r²SCAN predicts that Mn4Rh4C in I4/mmm, no. 139 has a volume per atom of 13 Å3/atom.

r²SCAN+rVV10 gives melt-quenched amorphous Si0.78Y0.22O0.37N1.01 (remark: a learned potential made the glass; this method failed its lab check; its conductivities tend to be low) a κ_AF(100 K) of 0.387 W/mK, a κ_AF(150 K) of 0.599 W/mK, a κ_AF(200 K) of 0.763 W/mK, a κ_AF(250 K) of 0.887 W/mK, a κ_AF(400 K) of 1.11 W/mK and a κ_AF(500 K) of 1.18 W/mK.

r²SCAN+rVV10 predicts that SrCa3Ni in P-1, no. 2 has a d ln M/d ln V of 4.95 and a bulk modulus of 19.5 GPa.

MACE-MPA-0 (machine-learned potential) gives ScNb2Rh9 in P4/mmm, no. 123 a VRH shear modulus G of 117.2 GPa, an E_Hill of 299.9 GPa, a single-crystal elastic constant C11 of 351.4 GPa, a single-crystal elastic constant C12 of 168.3 GPa, a single-crystal elastic constant C13 of 166.0 GPa and a single-crystal elastic constant C33 of 339.2 GPa.